Simulation summary

hybrid DFT (HSE06) predicts that MgNiO3 in R-3 (wavelength: 193) has a refractive index at 193 nm on HSE06's bands of 0.76 and a birefringence at 193 nm on HSE06's bands of 0.041.